Calculated properties

| compound | space group | system | method | remark | result | observed |
|---|---|---|---|---|---|---|
| Sm4Si2O7S3 | I4_1/amd | - | r2SCAN | - | mean on-site force constant Φii of Sm 173 N/m; mean on-site force constant Φii of Si 726 N/m; mean on-site force constant Φii of O 295 N/m; mean on-site force constant Φii of S 106 N/m | - |
| Si4N2O5 glass | - | F interstitial defect, mean across sites, Fermi energy at the valence band edge, with molecular F2 as the reference state | r2SCAN | the same calculation in HSE06 failed its lab check in oxides; a learned potential made the glass | formation energy of the 0 charge state -1.70 eV; formation energy of the -1 charge state -0.94 eV | - |
| Sr2Ag4Sb3As | P-4m2 | - | r²SCAN+rVV10 | - | bulk modulus B 64 GPa | - |
| Ag3HgF7 | Cm | - | HSE06 | - | magnitude of the largest Ag magnetic moment within atomic spheres 0.60 μ_B; magnitude of the largest F magnetic moment within atomic spheres 0.14 μ_B | - |
| Hf3O4H4 | C2/m | - | r2SCAN | - | theoretical density 10.45 g cm⁻³; atomisation energy per atom 5.77 eV atom⁻¹ | - |
| Hf3Ni4Ge4 | Immm | (121) surface | RPBE | - | energy of adsorption of CO (GGA-RPBE) -1.52 eV | - |
| C22H26F4I2N4O2 | P-1 | - | r²SCAN+rVV10 | - | bulk modulus B 14 GPa | - |
| ordered LaZn2Ga0.5Al1.5 | P-4m2 | - | r2SCAN | - | mean La Bader volume 23.2 Å^3; mean Zn Bader volume 21.8 Å^3; mean Ga Bader volume 20.4 Å^3; mean Al Bader volume 14.8 Å^3 | - |
| Sc3RhGa3Sn2 | P-62m | - | r2SCAN | - | absorption cross section per particle volume (C_abs/V) for a small sphere immersed in water, 400 to 700 nm 9.9 μm²/μm³; absorption cross section per particle volume (C_abs/V) for a small sphere immersed in water, 700 to 1350 nm 3.3 μm²/μm³ | - |
| Er3Ni6Si2 | Im-3m | - | r2SCAN | - | stiffness coefficient c11 216 GPa; stiffness coefficient c12 94.7 GPa; stiffness coefficient c44 93.1 GPa | - |
| V2Ru2Ge | R-3m | - | r2SCAN | - | lightness in the CIE L*a*b* color space 81; CIELAB a* -1; yellowness (b*) -4; C* 4 | - |
| RbKRuBr6 | C2 | - | r²SCAN+rVV10 shifted to the HSE06 gap | - | refractive index (589 nm, nearly ⊥ ab plane) 2.08; n (λ = 589 nm, E at 4° to a) 2.31; refractive index along the b axis at 589 nm 2.41 | - |
| wurtzite GaAs | P6_3mc | - | LDA | - | orientationally averaged effective hole mass (harmonic average) 0.076 m_0 | GaAs (phase not stated): hole mass 0.082 m_e (smallest effective mass) |
| KTl2UCl6 | C2/m | - | r²SCAN+U | - | separation of the two highest valence bands in the VBM spin channel 0.00 eV; energy spacing ΔE between the α- and β-spin valence-band tops 2.94 eV | - |
| Ca2P2O7 | C2/m | - | HSE06 | - | frequency of the lowest Γ-point optical mode (negative values denote imaginary frequencies) 97.37 cm-1 | - |
| SnAs | I4mm | - | r²SCAN+rVV10 | - | Vzz at the Sn nucleus -3.62 ×10²¹ V/m²; Sn quadrupolar asymmetry parameter ηQ 0.00; Vzz at the As nucleus -5.78 ×10²¹ V/m²; As quadrupolar asymmetry parameter ηQ 0.00; As NQCC (absolute value) 43.5 MHz; highest-frequency As NQR line 21.7 MHz | - |